First-principles data

- SrHfN$_{2}$ (#129): DFT-r2SCAN low-frequency dielectric constant 23.2
- interface between Mg$_{2}$Au and AlN(10$\bar{1}$0): DFT-r2SCAN interfacial energy γ 1.50 J/m2
- PbFe$_{2}$F$_{8}$ (#121): r2SCAN+U effective mass of holes in the a–b plane 1.7 m0, hole effective mass along the c axis 11 m0
- Ta$_{2}$TeS$_{3}$ (#44): r2SCAN+rVV10 volume per atom 21.6 A^3/atom
- RbTlCdTe3 (Cc): r2SCAN+rVV10 volume per atom 39.0 A^3/atom
- Ba$_{2}$MgPt$_{4}$Sn$_{3}$ (#115): DFT-r2SCAN free-carrier plasma frequency 4.00 eV, root-mean-square Fermi velocity 5.00 ×10⁵ m/s, ρλ 16.8 ×10⁻¹⁶ Ω m², smallest principal plasma frequency 3.24 eV, maximum plasma frequency 4.33 eV, electrical resistivity times electron mean free path (ρ·λ) for transport along the best axis 14.2 ×10⁻¹⁶ Ω m²
- Ga$_{2}$Sn$_{2}$O$_{6}$(N$_{2}$O$_{2}$) (#58): r2SCAN+rVV10 net spin moment 0.00 μB per atom
- MgCN$_{2}$ (#122): DFT-r2SCAN one-dimensional r.m.s. amplitude of vibration of magnesium atoms at 0 K 0.058 angstrom, one-dimensional r.m.s. amplitude of vibration of carbon atoms at 0 K 0.062 angstrom, one-dimensional r.m.s. amplitude of vibration of nitrogen atoms at 0 K 0.069 angstrom
- Mg5ZnS2Te4 (P3m1): DFT-HSE06 lowest zone-center optical phonon frequency (negative if imaginary) 24.78 cm^-1
- Zr$_{4}$MoC$_{5}$ (#166): DFT-PBEsol B$_{0}$ 259 GPa
- K$_{2}$Ni$_{3}$S$_{4}$ (#69): DFT-r2SCAN enthalpy of formation -0.87 eV/atom
- I-42d CdSnP2(100) on P-4m2 InGaAs2(001) [zincblende (100)], fit 3: r2SCAN+rVV10 with HSE06 band edges (remark: not checked against measurements) valence band offset E$_{v}$(CdSnP$_{2}$) − E$_{v}$(InGaAs$_{2}$) -0.42 eV, conduction band offset E$_{c}$(CdSnP$_{2}$) − E$_{c}$(InGaAs$_{2}$) 0.22 eV